Calculated properties

Within GGA-PBEsol, HfAg$_2$In (P2/m) is found to have a unit-cell volume of 76.95 Å³ and a number of formula units Z of 1.